formula	space group	theory	result	experiment
orthorhombic RbH4Cl	Pmmn	DFT-r2SCAN	energy above hull 31 meV/atom; cohesive energy 2.61 eV/atom; density 2.01 g/cm³	-
monoclinic C10H16O2	P21	r²SCAN+rVV10	energy above hull 137 meV/atom; cohesive energy 4.52 eV/atom; density 1.30 g/cm³	-
tetragonal ThRb2I5Cl	I4mm	r²SCAN+rVV10	energy above hull 42 meV/atom; cohesive energy 3.54 eV/atom; density 4.48 g/cm³; formation energy with spin-orbit coupling -1.690 eV/atom	-
monoclinic WF5	C2/c	r²SCAN+U+rVV10	energy above hull 56 meV/atom; density 5.88 g/cm³	-
trigonal Co2SrF6	P-31m	r²SCAN+U	energy above hull 27 meV/atom; density 4.11 g/cm³	-
UHSeI	R3m	r²SCAN+rVV10	energy above hull 48 meV/atom; cohesive energy 4.22 eV/atom; density 7.74 g/cm³; formation energy with spin-orbit coupling -1.106 eV/atom	-
trigonal Rb3CeB2O6	P-3m1	r²SCAN+U	energy above hull 0.0 meV/atom; density 4.17 g/cm³	-
tetragonal MgRb2Br4	I4/mmm	r²SCAN+rVV10	energy above hull 8 meV/atom; cohesive energy 3.23 eV/atom; density 3.66 g/cm³	-
monoclinic NpAcO4	C2/c	r²SCAN+U	energy above hull 36 meV/atom; density 9.29 g/cm³	-
hexagonal Ca3CoC3N3	P63/m	DFT-r2SCAN	energy above hull 0.0 meV/atom; cohesive energy 5.54 eV/atom; density 2.81 g/cm³	-
Sr2YAg5S6	C2/m	DFT-r2SCAN	energy above hull 0.0 meV/atom; cohesive energy 4.06 eV/atom; density 5.34 g/cm³	-
monoclinic GaCaO2Br	C2/m	DFT-r2SCAN	energy above hull 0.0 meV/atom; cohesive energy 4.81 eV/atom; density 4.32 g/cm³	-
orthorhombic PaYNaS4	Imma	r²SCAN+rVV10	energy above hull 80 meV/atom; cohesive energy 5.50 eV/atom; density 4.11 g/cm³; formation energy with spin-orbit coupling -1.981 eV/atom	-
tetragonal SrFrAs	P4/nmm	r²SCAN+rVV10	energy above hull 0.0 meV/atom; density 5.17 g/cm³; formation energy with spin-orbit coupling -0.995 eV/atom	-
orthorhombic Hf3N4	Pnma	DFT-r2SCAN	energy above hull 0.0 meV/atom; cohesive energy 7.34 eV/atom; density 11.6 g/cm³; formation energy with spin-orbit coupling -1.870 eV/atom	Hf3N4 (cubic (c-Hf3N4), I-43d): density 13.06 g/cm³
tetragonal Ni2ZnF6	P42/mnm	r²SCAN+U	energy above hull 1 meV/atom; density 4.85 g/cm³	-